Computed values

Ca1 H6 Hf1 (C2/m)
functional: RPBE
unit cell volume (Z = 2): 132.2 Å³
volume per atom: 8.265 Å³

Cr1 Fe1 Ir2 (Pmmm)
functional: PBEsol
unit cell volume: 50.78 Å³
number of atoms in the cell: 4

ordered Ge0.75Si0.25Te (R-3m)
functional: r2SCAN+rVV10
unit cell volume (hexagonal axes): 1336 Å³
number of atoms in the cell: 48

Mg1 Os1 Si1 Ti1 (F-43m)
functional: PBE
unit cell volume (16 atoms): 232.0 Å³

Mg4Pb (P-3m1)
functional: r2SCAN
unit cell volume (Z = 1): 120.9 Å³

C2 Mo1 V1 (P6_3/mmc)
functional: r2SCAN
unit cell volume: 76.88 Å³
number of atoms in the cell: 8

Ga2 N4 Sn1 Zn1 (Pm)
functional: PBEsol
unit cell volume: 99.10 Å³
number of atoms in the cell: 8

Au2Ag2Ga (P4/mbm)
functional: PBEsol
unit cell volume (10 atoms): 179.2 Å³

ordered Na1.75Li0.25GeO3 (P2/m)
functional: r2SCAN
unit cell volume (24 atoms): 242.9 Å³

Ga1 Pt2 (P-62m)
functional: PET-OMat-S (machine-learned potential)
unit cell volume (Z = 3): 137.3 Å³

Ga2 Se4 Sr1 (P4/nbm)
functional: r2SCAN
unit cell volume (14 atoms): 379.0 Å³

double perovskite Cs2AgAsCl6
functional: PBE
unit cell volume (Z = 4): 1178 Å³
volume per atom: 29.46 Å³

Au1 Cu1 In3 (P2/m)
functional: PBEsol
unit cell volume: 207.8 Å³
number of formula units Z: 2

FeBN2 (P-6m2)
functional: LDA
unit cell volume (4 atoms): 39.91 Å³

In2 O2 Y5 (Imma)
functional: r2SCAN
unit cell volume: 852.1 Å³
number of formula units Z: 4

Ir1 Pd1 Pt2 Si4 (Pm)
functional: PET-OMAD-S (machine-learned potential)
unit cell volume: 116.6 Å³
number of atoms in the cell: 8

Sc5SeS4 (R-3m)
functional: r2SCAN
unit cell volume (hexagonal axes, 30 atoms): 545.7 Å³

Ba4Sr8MgIn3 (I4mm)
functional: r2SCAN
unit cell volume (32 atoms): 1530 Å³

Ag1 W3 (Pm-3m)
functional: PET-OMAD-S (machine-learned potential)
unit cell volume: 62.62 Å³
number of atoms in the cell: 4

Ge1 In2 Te4 (I-4m2)
functional: PET-MAD-S 1.6 (machine-learned potential)
unit cell volume: 430.9 Å³
number of atoms in the cell: 14
volume per atom: 30.78 Å³

O8 Ti3 W1 (C2/m)
functional: PBEsol
remark: doubtful
unit cell volume: 254.6 Å³
number of formula units Z: 2

B2 Cr1 (R-3m)
functional: PBEsol
unit cell volume (hexagonal axes): 138.0 Å³
number of atoms in the cell: 18

N3 P1 Si1 (P2_1)
functional: r2SCAN+rVV10
unit cell volume: 111.1 Å³
number of formula units Z: 2

Hf1 N6 Nb5 (R32)
functional: PBEsol
unit cell volume (hexagonal axes): 380.2 Å³
number of formula units Z: 3